Computed values

MACE-MPA-0 (machine-learned potential) predicts that CoPd₅Ni₆ in #25 has a frequency of the lowest Γ-point optical mode (negative values denote imaginary frequencies) of 35.73 cm⁻¹. GGA-PBEsol predicts that GaInAsSb in P3m1 has a frequency of the lowest Γ-point optical mode (negative values denote imaginary frequencies) of 25.61 cm⁻¹. rVV10 predicts that orthorhombic copper germanate (+0.5% biaxial strain in the (001) plane) (remark: not the ground state) has a frequency of the lowest Γ-point optical mode (negative values denote imaginary frequencies) of 56.50 cm⁻¹. PET-OMat-S (machine-learned potential) gives TiCuZn in P4mm a frequency of the lowest Γ-point optical mode (negative values denote imaginary frequencies) of 85.77 cm⁻¹. GGA-PBEsol gives monoclinic Cu2GeS3 in Cc (+0.8% uniaxial strain along [001]) a frequency of the lowest Γ-point optical mode (negative values denote imaginary frequencies) of 67.29 cm⁻¹. GGA-PBEsol gives Cd₄Hg₃S₆Se in #160 (at 4 GPa) a frequency of the lowest Γ-point optical mode (negative values denote imaginary frequencies) of 10.28 cm⁻¹. GGA-PBEsol predicts that Sr2CP2ClBr in Cm has a frequency of the lowest Γ-point optical mode (negative values denote imaginary frequencies) of 40.80 cm⁻¹, an orientationally averaged electronic relative permittivity ε_r,∞ of 5.213 and a directionally averaged long-wavelength refractive index of 2.283. GGA-PBEsol predicts that Sb₃AlNAs₃ in #8 (+3% biaxial strain in the (001) plane, other dimensions held) has a frequency of the lowest Γ-point optical mode (negative values denote imaginary frequencies) of 29.95 cm⁻¹. r2SCAN+D4 gives AlSe in Pnnm a frequency of the lowest Γ-point optical mode (negative values denote imaginary frequencies) of 56.55 cm⁻¹, an orientationally averaged electronic relative permittivity ε_r,∞ of 6.061 and a directionally averaged long-wavelength refractive index of 2.462. MACE-MPA-0 (machine-learned potential) predicts that YAlN₂ in #156 has a frequency of the lowest Γ-point optical mode (negative values denote imaginary frequencies) of 145.0 cm⁻¹. SevenNet-0 (machine-learned potential) predicts that ordered Hg₀.₇₅Zn₀.₂₅Se in #121 has a frequency of the lowest Γ-point optical mode (negative values denote imaginary frequencies) of 20.64 cm⁻¹. r²SCAN gives BaLaF₅ in #15 a frequency of the lowest Γ-point optical mode (negative values denote imaginary frequencies) of 24.18 cm⁻¹.